Computed values

1. tetragonal Ti12CuNi3 (space group I4/mmm, No. 139): DFT (PBEsol) formation energy from the elements -0.17 eV atom⁻¹
2. Bi6MoO12 (space group R-3): hybrid DFT (HSE06) calculated lowest direct bandgap 2.98 eV, bandgap calculated with spin–orbit coupling (SOC) 2.44 eV, calculated spin-orbit-corrected direct band-gap energy 2.77 eV
3. monoclinic AgIrS2 (space group P2_1/m, No. 11): hybrid DFT (HSE06) calculated lowest direct bandgap 2.10 eV, bandgap calculated with spin–orbit coupling (SOC) 1.82 eV, calculated spin-orbit-corrected direct band-gap energy 2.10 eV
4. rhombohedral Ta3C2 (space group R-3c, No. 167): DFT (r2SCAN) electronic density of states at the Fermi level N(EF) 0.50 per eV per atom
5. orthorhombic TiTa6Rh (space group Amm2, No. 38): DFT (r2SCAN) (remark: metallic, and in good metals electrons carry most of the heat) Pugh ratio (K/G) 2.78, longitudinal acoustic velocity 4.48 km s⁻¹, S-wave velocity VS 2.21 km s⁻¹, average elastic wave velocity vm 2.48 km s⁻¹, Debye temperature 286 K, κ_min 0.74 W m-1 K-1
6. tetragonal NbVPt2 (space group P4/mmm, No. 123): DFT (r2SCAN) imaginary part of the interband dielectric function at 0.5 eV 22, imaginary part of the interband dielectric function at 0.75 eV 23, imaginary part of the interband dielectric function at 1 eV 34, imaginary part of the interband dielectric function at 1.25 eV 42, imaginary part of the interband dielectric function at 1.5 eV 41, imaginary part of the interband dielectric function at 2 eV 35
7. monoclinic Tl3Ca2US6 (space group C2/m, No. 12): r²SCAN+rVV10 cell volume per atom 26.0 Å3/atom
8. trigonal AgWSbO6 (space group P-31c, No. 163), 300 K: DFT (r2SCAN) median phonon group velocity (heat-carrying modes, minimum-κ direction) 1.1 km s⁻¹, median phonon lifetime (heat-carrying modes, minimum-κ direction) 5.8 ps